[r2SCAN] BaMg2AgAl in I4mm, tetragonal: V/N = 27 Å^3/atom
[PBEsol+DMFT] A15 Ti3Ir: maximum dynamically screened moment of a d shell in the paramagnetic state = 0.202 μB, largest instantaneous d-shell magnetic moment = 1.634 μB, quasiparticle mass renormalisation = 1.197
[r2SCAN+rVV10] MgFe2O3 in Immm, orthorhombic: V/N = 9 Å^3/atom
[r2SCAN+rVV10] D0a Cu3Al(100)/cubic PbSe(111) stack: shortest interatomic distance across the interface = 2.77 Å, interface dipole (ID) = 0.90 eV